First-principles data

- Sn5Ni5TaTi4 (space group R3m): r²SCAN absorption cross section per unit volume of a small sphere in water from 400 to 700 nm 9.8 μm²/μm³, absorption cross section per unit volume of a small sphere in water from 700 to 1350 nm 1.1 μm²/μm³
- WV (space group Pm-3m): r²SCAN absorption cross section per unit volume of a small sphere in water from 400 to 700 nm 11 μm²/μm³, absorption cross section per unit volume of a small sphere in water from 700 to 1350 nm 4.9 μm²/μm³